Simulation summary

## Ir0.5Pt0.5Ge (Pnma), random solid solution
r²SCAN results
volume: 15.9 Å³ per atom

## CaZrGeO5 (P-1), N at the O position (N_{O}), on the 2i (0.31, 0.89, 0.63) site
r2SCAN with HSE06 band edges results
remark: further charges may be stable
transition level above valence band (0/-1): 2.31 eV
transition level below conduction band (0/-1): 3.35 eV

## BaScSiF (P4/nmm), (100) in-plane biaxial strain of +1.5%
SCAN+rVV10 results
theoretical band gap: 0.82 eV

## H4FeO2Br2 (C2/m)
M08-SO results
largest spin moment on one atom: 3.702 μB

## (31-1) Na2SnSe3 surface (Cc)
r2SCAN+rVV10 results
surface energy: 0.38 J/m²

## frankdicksonite (BaF2)
r²SCAN results
highest polar longitudinal frequency: 340 cm-1
experimental value: zone-centre LO phonon = 319 cm⁻¹ (fluorite)

## PmPt2B2C (I4/mmm)
anisotropic Eliashberg theory in r2SCAN results
superconducting temperature by anisotropic Eliashberg theory in r2SCAN: 15.9 K

## TiPo (P6_3/mmc)
r²SCAN results
unscreened plasma energy of free electrons: 1.61 eV
lowest plasmon: 16.45 eV
sunlight absorbed by an opaque piece: 64 %
daylight through a 10 nm film: 47 %
mean interband ε2 from 800 to 2500 nm: 14